Computed values

- NiS6F2 [C2/m], at 300 K: r2SCAN+rVV10 cubic forces at classical thermal displacements percent of harmonic 16, four phonon percent of heat carrying phonons scattering 32, tunnelling percent of conductivity 12
- orthorhombic Ca<sub>2</sub>SrTe<sub>3</sub> [Immm, #71], at 300 K: r2SCAN+rVV10 cubic forces at classical thermal displacements percent of harmonic 20, four phonon percent of heat carrying phonons scattering 10, tunnelling percent of conductivity 2
- triclinic Se<sub>2</sub>F [P1, #1], at 300 K: r2SCAN+rVV10 cubic forces at classical thermal displacements percent of harmonic 18, four phonon percent of heat carrying phonons scattering 23, tunnelling percent of conductivity 19
- orthorhombic CdBaO<sub>2</sub> [Pnma, #62], at 300 K: r2SCAN cubic forces at classical thermal displacements percent of harmonic 22, four phonon percent of heat carrying phonons scattering 7, tunnelling percent of conductivity 9
- Ho2Sn2O7 [Fd-3m], at 300 K: r2SCAN cubic forces at classical thermal displacements percent of harmonic 13, four phonon percent of heat carrying phonons scattering 16, tunnelling percent of conductivity 16
- ε-SnAg<sub>3</sub> [Pmmn, #59], at 300 K: r2SCAN cubic forces at classical thermal displacements percent of harmonic 28, four phonon percent of heat carrying phonons scattering 20, tunnelling percent of conductivity 19
- monoclinic manganese(II) metaphosphate [C2/c, #15], at 300 K: r2SCAN+U cubic forces at classical thermal displacements percent of harmonic 13
- rhombohedral HfMgN<sub>2</sub> [R-3m, #166], at 300 K: r2SCAN cubic forces at classical thermal displacements percent of harmonic 12, four phonon percent of heat carrying phonons scattering 6, tunnelling percent of conductivity 1
- orthorhombic Y<sub>2</sub>CaSe<sub>4</sub> [Imma, #74], at 600 K: r2SCAN+rVV10 cubic forces at classical thermal displacements percent of harmonic 26, four phonon percent of heat carrying phonons scattering 10, tunnelling percent of conductivity 10
- monoclinic Al<sub>2</sub>InAs<sub>3</sub> [Cc, #9], at 600 K: r2SCAN+rVV10 cubic forces at classical thermal displacements percent of harmonic 24, four phonon percent of heat carrying phonons scattering 19, tunnelling percent of conductivity 2
- SrAuF6 [P-1], at 300 K: r2SCAN cubic forces at classical thermal displacements percent of harmonic 19, four phonon percent of heat carrying phonons scattering 13, tunnelling percent of conductivity 15
- monoclinic ZrMnTe<sub>3</sub> [P2<sub>1</sub>/m, #11], at 300 K: r2SCAN+rVV10 cubic forces at classical thermal displacements percent of harmonic 18, four phonon percent of heat carrying phonons scattering 6, tunnelling percent of conductivity 9